First-principles data

Calculations on Li2 O4 Rb2 Si1 (No. 2) with r2SCAN yield a ΔE_hull of 0.0 meV atom⁻¹, an atomisation energy per atom of 4.69 eV/atom and a mass density of 3.60 g/cm^3.
With r2SCAN+rVV10, we obtain for Cs5TlBr6 (C2/m) a ΔE_hull of 47 meV atom⁻¹, an atomisation energy per atom of 3.09 eV/atom, a mass density of 4.15 g/cm^3 and a formation enthalpy with spin-orbit coupling of -1.812 eV/atom.
With r2SCAN+U, we obtain for Ba2 Ga1 O6 U1 (No. 225) a ΔE_hull of 0.0 meV atom⁻¹ and a mass density of 7.80 g/cm^3.
Measurements on PbO (litharge (red), P4/nmm) find a density of 9.335 g/cm³. Measurements on PbO (phase not stated) find a cohesive energy of 662 kJ/mol (heats of formation). Measurements on PbO (α, tetragonal, P4/nmm) find a formation enthalpy of -219 kJ/mol. Calculations on PbO (lead(II) oxide) (No. 39) with r2SCAN+rVV10 yield a ΔE_hull of 36 meV atom⁻¹, an atomisation energy per atom of 4.21 eV/atom, a mass density of 9.91 g/cm^3 and a formation enthalpy with spin-orbit coupling of -1.116 eV/atom.